Simulation summary

Ta3WN4 (P-6m2) was studied in r2SCAN, where its ρph(300 K) along the best-conducting direction (r2SCAN) equals 27.71 micro-ohm cm, its r2SCAN electrical resistivity anisotropy ratio (max/min) equals 1.06, its phonon contribution to the resistivity at 77 K (Ziman formula, r2SCAN meta-GGA) equals 2.35 micro-ohm cm, its temperature coefficient of resistivity (TCR) due to electron-phonon scattering at room temperature, calculated with r2SCAN equals 0.453 % per K, its Drude mean free time of electrons at room temperature from the r2SCAN functional equals 9.1 fs and its ħω_p (r²SCAN) equals 4.36 eV.

SrSn(AsO4)2 (C2/m) was studied in r2SCAN, where its elastic constant C46 equals -14.2 GPa.

Within r²SCAN+rVV10, TaNbSe (P4/nmm) is found to have an ε″ (interband, 0.5 eV) of 62, an ε″ (interband, 0.75 eV) of 35, an ε″ (interband, 1 eV) of 35, an ε″ (interband, 1.25 eV) of 47, an ε″ (interband, 1.5 eV) of 28 and an ε″ (interband, 2 eV) of 16.

Within MS0, Y5HfN6 (C2/m) (at 10 GPa) is found to have a near-Fermi-level density of states (DOS, window half-width ≈ 0.4 eV) of 0.115 states/eV per atom.

Within r2SCAN, SrAgZnF6 (C2/c) (remark: without LO-TO splitting) is found to have a highest Γ-point phonon frequency of 456 cm-1.

Within r2SCAN, a Sc–vacancy defect pair (ScZr–VO) in baddeleyite (ZrO2) is found to have an E_rel (lowest found at r = 4.91 Å, q = +1, zero at the nearest pair) of 0.46 eV and an E_rel (lowest found at r = 5.02 Å, q = +1, zero at the nearest pair) of 0.49 eV.

N on the O site (NO) in hexagonal delafossite CuScO2 was studied in HSE06 (remark: further charges may be stable), where its (0/-1) defect level above the top of the valence band equals 0.67 eV and its (0/-1) defect level below the bottom of the conduction band equals 2.99 eV.

YOH (R-3m) was studied in r2SCAN, where its lowest ω_opt(Γ) (< 0 if imaginary) equals 132.6 cm-1, its mean high-frequency relative permittivity equals 4.332, its direction-averaged n(0) equals 2.082 and its optical anisotropy Δn (ne − no) equals -0.054.